Computed values

crystal; space group; theory; result
ZrTi3N4; Pm-3m; PBEsol; "unit cell volume 80.27 Å³; number of atoms in the cell 8; volume per atom 10.03 Å³"
GePb7Y4; Cm, No. 8; MACE-MPA-0 (machine-learned potential); "volume of the unit cell 677.1 Å³; number of formula units Z 2; volume per atom 28.21 Å³"